Q: What does RS-DDH+SOC give for K3Na2AuO2Te (P-4m2)?
A: The theoretical smallest direct gap is 3.788 eV.

Task: estimate the GGA-PBEsol result for RbLi2AsBr6 (R-3).
Answer: theoretical smallest direct gap 3.230 eV

Task: estimate the PBEsol+D3(BJ) result for Si5GeSn4 (#119) (8 GPa) (remark: doubtful: the gap is so narrow that the bands may be crossed or inverted).
Answer: theoretical smallest direct gap 0.034 eV

Q: What does GGA-PBEsol give for NaSrRhF6 (#149)?
A: The theoretical smallest direct gap is 2.064 eV.